Simulation summary

## monoclinic HfTiV2O8 (hafnium titanium vanadium oxide) [P2, no. 3]
DFT (PBEsol) results
unit cell volume (12 atoms): 139.5 Å³

## rhombohedral CsICl2 (caesium dichloroiodide) [R-3m, no. 166]
r²SCAN+rVV10 results
unit cell volume (hexagonal axes): 411.4 Å³
number of formula units Z: 3

## SnGe3 [Cmcm]
BEEF-vdW results
unit cell volume: 440.2 Å³
number of formula units Z: 4

## tetragonal LaPdMnGe2 (lanthanum palladium manganese germanide) [I-4m2, no. 119]
DFT (LDA) results
unit cell volume (Z = 2): 180.7 Å³

## trigonal Co2Si3 (cobalt silicide) [P-3m1, no. 164]
DFT (r2SCAN) results
volume of the unit cell: 57.80 Å³
number of atoms in the cell: 5

## trigonal Ta-Fe-Ni-Pt compound Ta3Fe7NiPt [P3m1, no. 156]
DFT (r2SCAN) results
cell volume V: 157.1 Å³
number of formula units Z: 1

## tetragonal La5AgS8 (lanthanum silver sulfide) [I-4, no. 82]
PET-OMat-S+D3(BJ) (machine-learned potential) results
unit cell volume (Z = 2): 638.2 Å³

## Rh6MnCuGa8 [I4/mmm]
DFT (PBEsol) results
unit cell volume (Z = 2): 427.5 Å³